glassy Si0.538C0.253N0.209:H (9 at.% H, 2.643 g/cm3)
functional: r2SCAN+rVV10
remark: a learned potential made the glass
mean Born charge (C): -2.60 e
mean Born charge (H): -0.43 e
mean Born charge (N): -2.98 e
mean Born charge (Si): 2.46 e

Ca5Al2P6 (Pbam)
functional: r²SCAN
electronic permittivity: 8.41
ionic permittivity: 7.15
refractive index: 2.90
birefringence: 0.127
reflectance below the gap: 0.237
electronic polarisability: 48.5 Å³ per formula unit

Sc2SnO5 (Cmc21)
functional: rigid-ion Morse (force field)
lowest optical phonon at the zone centre (negative if imaginary): 71.67 cm⁻¹

NiInGe (R3m)
functional: r²SCAN
magnetic moment: 0.00 μB/atom

TiVAl (I4mm)
functional: PBEsol
magnetic moment: 0.19 μB/atom

LuFe2O4 (Pm)
functional: r2SCAN+U
shear modulus: 73.7 GPa
Young's modulus: 193 GPa
Poisson ratio: 0.31
density: 7.46 g/cm³
hydrostatic bulk modulus: 160 GPa
universal anisotropy index: 0.42
expt.: bulk modulus 170 GPa (M2 monoclinic Pm high-pressure form, powder, 298 K, high-pressure phase, extrapolated to zero pressure, synchrotron XRD)

Er2HfS5 (Pnma), S_i
functional: r2SCAN with HSE06 band edges
remark: further charges may be stable; 4f levels left out
transition level above valence band (+2/0): 0.57 eV
transition level below conduction band (+2/0): 1.50 eV
transition level above valence band (0/-2): 1.93 eV
transition level below conduction band (0/-2): 0.15 eV

RhIr2Ga6 (P-3m1)
functional: r²SCAN
shear modulus: 26.4 GPa
Young's modulus: 74.8 GPa
Poisson ratio: 0.41
density: 9.93 g/cm³
hydrostatic bulk modulus: 146 GPa
universal anisotropy index: 0.48

Mg3Pd2Au (P4/mmm)
functional: r²SCAN
interband ε2 (0.5 eV): 57
interband ε2 (0.75 eV): 32
interband ε2 (1 eV): 19
interband ε2 (1.25 eV): 10
interband ε2 (1.5 eV): 6.4
interband ε2 (2 eV): 7.3

BaGa2Si2O8 (C2/c)
functional: r2SCAN shifted to the HSE06 gap
refractive index at long wavelengths: 1.61
electronic permittivity: 2.61
refractive index at 589 nm: 1.63
birefringence at long wavelengths: 0.020
birefringence at 589 nm: 0.020
Abbe number: 64

Ba3ZrNb5O12 (P4/nmm)
functional: r²SCAN
states at the Fermi level per eV per atom of its element (Ba 5d): 0.021
states at the Fermi level per eV per atom of its element (Zr 4d): 0.22
states at the Fermi level per eV per atom of its element (Nb 4d): 0.40
states at the Fermi level per eV per atom of its element (O 2p): 0.021

tin(IV) selenide (SnSe2) (R-3m)
functional: r2SCAN+rVV10 and r2SCAN
electron Frohlich coupling: 0.699
electron polaron binding: 18 meV
electron polaron mass: 0.37 m_e
mean longitudinal polar phonon: 25 meV

LaMn2GeP (I4mm)
functional: r²SCAN
bulk modulus: 74 GPa

SrCaZnSb2 (Cmc2_1)
functional: r2SCAN+rVV10
rms displacement at 298 K (Zn, a): 0.102 Å
rms displacement at 298 K (Zn, b): 0.118 Å
rms displacement at 298 K (Zn, c): 0.126 Å
rms displacement at 298 K (Sb, a): 0.087 Å
rms displacement at 298 K (Sb, b): 0.095 Å
rms displacement at 298 K (Sb, c): 0.111 Å

YS2Br2 (P-1)
functional: HSE06
calculated band gap: 2.40 eV

Ho5Pt4 (Pnma)
functional: r²SCAN
formation energy: -1.30 eV/atom